{"formula": "monoclinic K2Ca2Si2O7", "sg": "C2/m", "xc": "r²SCAN+rVV10", "total magnetic moment [μB/formula unit]": 0.00}
{"formula": "tetragonal FeCoNi2", "sg": "P4/mmm", "xc": "DFT (PBEsol)", "total magnetic moment [μB/formula unit]": 5.48}
{"formula": "Ag3Ti2S6", "sg": "R-3", "xc": "r²SCAN+rVV10", "total magnetic moment [μB/formula unit]": 0.00}
{"formula": "monoclinic KMnPSe5", "sg": "C2/m", "xc": "r²SCAN+rVV10", "total magnetic moment [μB/formula unit]": 0.00}
{"formula": "hexagonal SrPbBi", "sg": "P6_3/mmc", "xc": "DFT (r2SCAN)", "total magnetic moment [μB/formula unit]": 0.00}
{"formula": "double perovskite Gd2ZnTiO6", "xc": "DFT (r2SCAN)", "total magnetic moment [μB/formula unit]": 0.00}
{"formula": "cubic Cs2LaInCl6", "sg": "Fm-3m", "xc": "DFT (r2SCAN)", "total magnetic moment [μB/formula unit]": 0.00}
{"formula": "monoclinic FeZrO2(O2)", "sg": "Pc", "xc": "r²SCAN+U", "total magnetic moment [μB/formula unit]": 0.00}